Simulation summary

1. rhombohedral Zr₃CrN₄ [R-3m]: SevenNet-0 (machine-learned potential) formation energy per atom -1.3 eV atom⁻¹
2. monoclinic LaSbS₃ [P2₁/c]: r2SCAN+rVV10 distance to the convex hull 36 meV per atom, cohesive energy per atom 4.64 eV atom⁻¹, D_calc 4.61 g/cm3, formation energy per atom including spin-orbit coupling -1.389 eV atom⁻¹
3. rhombohedral Ca₃SnTe₄ [R-3m]: DFT-HSE06 calculated minimum direct band gap 1.92 eV
4. trigonal AlSiO₃ [P-31m], N_O defect: r2SCAN with HSE06 band edges (remark: further charges may be stable) 0–0 transition energy for electron capture starting from charge state 0 4.55 eV, relaxation energy E_rel (electron capture, initial charge 0) 1.19 eV, average phonon energy ⟨ħω⟩ for electron trapping at a defect of charge 0 84 meV, lower bound on the HR factor for electron capture at charge 0 14.1, classical electron capture barrier ΔEb (initial charge 0) 2.36 eV, luminescence band maximum for radiative capture of an electron by the defect with charge 0 3.35 eV
5. Ruddlesden–Popper K₃Cd₂F₇: DFT-r2SCAN distance to the convex hull 21 meV per atom, cohesive energy per atom 3.63 eV atom⁻¹, D_calc 3.75 g/cm3
6. Pmmn Cu3Al(001) on P-3m1 SrZn2P2(10-11): r2SCAN+rVV10 with HSE06 band edges (remark: this method failed a lab check: a barrier's change between two metals on one substrate) ΦBn 1.00 eV, ΦBp 0.45 eV
7. buetschliite (K₂Ca(CO₃)₂): revPBE+D3 C33 46.9 GPa, C44 11.8 GPa, C66 39.6 GPa
8. FeV2S4 [P1]: DFT-r2SCAN hole effective mass along [010] 0.85 m_0, effective mass of holes at 3° to the bc-plane normal 6.9 m_0, valence-band hole effective mass at an angle of 3° to the reciprocal axis c* 14 m_0
9. CaCu5-type YCu₅ [P6/mmm]: DFT-PBEsol ρ(300 K) for 8 nm × 8 nm wire 11.2 uOhm cm
10. CuMnCrS4 [Imma]: DFT-r2SCAN electric field gradient Vzz at Cu -0.41 ×10²¹ V/m², (Vxx − Vyy)/Vzz at the Cu site 0.21, magnitude of the Cu quadrupole coupling constant 2.16 MHz, highest-frequency Cu NQR line 1.09 MHz, electric field gradient Vzz at Mn -0.87 ×10²¹ V/m², (Vxx − Vyy)/Vzz at the Mn site 0.56
11. Y4Sb2PSe [P2/m]: r2SCAN+rVV10 Bader partial charge averaged over Y sites 1.76 e, Bader partial charge averaged over Sb sites -1.76 e, Bader partial charge averaged over P sites -1.99 e, Bader partial charge averaged over Se sites -1.53 e
12. orthorhombic CaCu₃O₄ [Cmmm]: DFT-r2SCAN electron density-of-states effective mass 3.5 m_0, 300 K effective density of conduction-band states NC 1.6e+20 cm⁻³, E(next same-spin CB) − E(lowest CB) 0.00 eV, effective mass of a hole (m*h) 0.93 m_0, hole DOS effective mass 3.8 m_0, VB effective density of states at 300 K 1.9e+20 cm⁻³